With r²SCAN, we obtain for SrCaO2 (I41/amd) (at 300 K) a frequency at 50% cumulative lattice thermal conductivity for 100 nm grains of 94 1/cm and a frequency at 90% cumulative lattice thermal conductivity for 100 nm grains of 256 1/cm.
Calculations on RbVO₂(IO₃)₂ (P1̄, No. 2) (at a temperature of 300 K) with r²SCAN yield a frequency at 50% cumulative lattice thermal conductivity for 100 nm grains of 40 1/cm and a frequency at 90% cumulative lattice thermal conductivity for 100 nm grains of 345 1/cm.
With r²SCAN, we obtain for MgZrPd₂Sb₂ (I4̄2d, No. 122) (at a temperature of 300 K) a frequency at 50% cumulative lattice thermal conductivity for 100 nm grains of 63 1/cm and a frequency at 90% cumulative lattice thermal conductivity for 100 nm grains of 120 1/cm.
Calculations on Ba₃MnHf₂O₉ (P3̄m1, No. 164) (at a temperature of 600 K) with r2SCAN+U yield a frequency at 50% cumulative lattice thermal conductivity for 100 nm grains of 82 1/cm and a frequency at 90% cumulative lattice thermal conductivity for 100 nm grains of 318 1/cm.
With r²SCAN, we obtain for NiIn2S4 (Imma) (at 300 K) a frequency at 50% cumulative lattice thermal conductivity for 100 nm grains of 55 1/cm and a frequency at 90% cumulative lattice thermal conductivity for 100 nm grains of 146 1/cm.
With r²SCAN, we obtain for Ba₂Y(CO₃)₂F₃ (Pbcn, No. 60) (at a temperature of 300 K) a frequency at 50% cumulative lattice thermal conductivity for 100 nm grains of 48 1/cm and a frequency at 90% cumulative lattice thermal conductivity for 100 nm grains of 112 1/cm.
Calculations on K₂B₂S₇ (C2/c, No. 15) (at a temperature of 300 K) with r²SCAN yield a frequency at 50% cumulative lattice thermal conductivity for 100 nm grains of 42 1/cm and a frequency at 90% cumulative lattice thermal conductivity for 100 nm grains of 175 1/cm.
Calculations on Cu₃VSeS₃ (R3m, No. 160) (at a temperature of 600 K) with r²SCAN yield a frequency at 50% cumulative lattice thermal conductivity for 100 nm grains of 51 1/cm and a frequency at 90% cumulative lattice thermal conductivity for 100 nm grains of 75 1/cm.
Calculations on CaMg3Si4O12 (C2) (at 600 K) with r²SCAN yield a frequency at 50% cumulative lattice thermal conductivity for 100 nm grains of 108 1/cm and a frequency at 90% cumulative lattice thermal conductivity for 100 nm grains of 452 1/cm.
With r²SCAN, we obtain for Ba₂SrUO₆ (P2₁/c, No. 14) (at a temperature of 300 K) a frequency at 50% cumulative lattice thermal conductivity for 100 nm grains of 47 1/cm and a frequency at 90% cumulative lattice thermal conductivity for 100 nm grains of 427 1/cm.
Calculations on Zn₂GaSbO₆ (R3, No. 146) (at a temperature of 600 K) with r²SCAN yield a frequency at 50% cumulative lattice thermal conductivity for 100 nm grains of 81 1/cm and a frequency at 90% cumulative lattice thermal conductivity for 100 nm grains of 271 1/cm.
With r²SCAN, we obtain for Sr₂NbN₃ (C2/c, No. 15) (at a temperature of 300 K) a frequency at 50% cumulative lattice thermal conductivity for 100 nm grains of 62 1/cm and a frequency at 90% cumulative lattice thermal conductivity for 100 nm grains of 280 1/cm.